Computed values

When Ga2Se5 [I4/m] is calculated with r2SCAN+rVV10, the electron effective mass is 0.34 electron masses.
We ran r²SCAN on RbAlSe2O8 [P-3m1] (16 GPa) and found that its electron effective mass is 0.54 electron masses.
When a nanosheet of AlAsSiS [P3m1] (layer count 2) is calculated with rVV10, the electron effective mass is 0.75 electron masses.
When Na2Nb2Se3S [P3m1] is calculated with r²SCAN, the electron effective mass is 0.64 electron masses.
We ran GGA-PBEsol on CsKNaP [P-3m1] and found that its electron effective mass is 0.15 electron masses.
We ran PBEsol+D3 on Li2BeSiTe4 [P1] (+3% biaxial strain in the (001) plane) (remark: doubtful) and found that its electron effective mass is 0.57 electron masses.
We ran r2SCAN+rVV10 on C3H3CuN2 [P21/c] and found that its electron effective mass is 1.30 electron masses.
We ran r2SCAN+rVV10 on C26H20B2Cl2N4O4 [P-1] and found that its electron effective mass is 8.90 electron masses.
When AgAs2 [P21/c] is calculated with r²SCAN, the electron effective mass is 0.24 electron masses.
We ran r2SCAN+rVV10 on NaGa2I3 [I4/mmm] and found that its electron effective mass is 0.35 electron masses.
We ran r²SCAN on K4AuH3 [Fmmm] (remark: doubtful) and found that its electron effective mass is 0.46 electron masses.
We ran r2SCAN+rVV10 on BS [R3m] and found that its electron effective mass is 0.43 electron masses.
We ran r²SCAN on SrCaMo2O8 [I-4m2] and found that its electron effective mass is 1.30 electron masses.
We ran r2SCAN+rVV10 on Sn4SeS3 [Pm] and found that its electron effective mass is 0.27 electron masses.
We ran r²SCAN on Pb2Hg2Zn3Te7 [R3m] and found that its electron effective mass is 0.66 electron masses.
When MgCu2SiS2Te2 [Fmm2] is calculated with LDA, the electron effective mass is 0.18 electron masses.
When Cd2B2O5 [P-1] is calculated with r²SCAN, the electron effective mass is 0.44 electron masses.
We ran r2SCAN+rVV10 on C2H5AgN2O5 [P21/c] and found that its electron effective mass is 2.30 electron masses.
When Rb2U3RuO12 [R-3m] is calculated with r²SCAN, the electron effective mass is 3.60 electron masses.
When Rb2SiAs2 [Ibam] is calculated with r2SCAN+rVV10, the electron effective mass is 0.75 electron masses.
We ran LDA on Ag2MnSiSSe3 [Cm] and found that its electron effective mass is 0.94 electron masses.
We ran PBEsol+SOC on NaLiSe [P4/nmm] and found that its electron effective mass is 0.23 electron masses.
We ran r²SCAN on CsPuTeO6 [Imma] and found that its electron effective mass is 3.10 electron masses.
When KGdPo2 [R-3m] is calculated with r2SCAN+rVV10, the electron effective mass is 0.81 electron masses.